Crystal & Space group & Functional & Result \\
\hline
In$_{2}$Al$_{2}$N$_{3}$P & Pmm2 & LDA & unit cell volume 116.5 Å³; number of atoms in the cell 8 \\
K$_{3}$Al$_{2}$As$_{3}$ & P2$_{1}$/m & r2SCAN+rVV10 & unit cell volume (Z = 2) 435.2 Å³ \\